{"formula": "monoclinic PrPaO4", "sg": "C2/m", "xc": "r²SCAN", "remark": "4f moments left out", "net magnetic moment [μB per formula unit]": 0.00}
{"formula": "cubic CdPb7", "sg": "Fm-3m", "xc": "r²SCAN", "magnetic moment per formula unit [μB]": 0.00}
{"formula": "hexagonal MoReSe4", "sg": "P-6m2", "xc": "PBE", "total magnetic moment per formula unit [μB]": 0.13}
{"formula": "monoclinic Fe4Pt3Co", "sg": "C2/m", "xc": "PBEsol", "remark": "another spin order may be lower", "total moment μ_tot [μB per formula unit]": 13.56}
{"formula": "monoclinic SrOsO3", "sg": "C2/m", "xc": "r²SCAN", "magnetic moment per formula unit [μB]": 0.00}
{"formula": "Na2Ho3Ir4Ge10", "sg": "P4/mbm", "xc": "r²SCAN", "remark": "4f moments left out", "net moment [μB/formula unit]": 0.00}
{"formula": "rhombohedral KRuCl6", "sg": "R-3", "xc": "r²SCAN+rVV10", "total magnetic moment per formula unit [μB]": 0.00}
{"formula": "tetragonal Na2La2Sb2O", "sg": "I4/mmm", "xc": "r²SCAN+rVV10", "magnetic moment [μB per formula unit]": 0.00}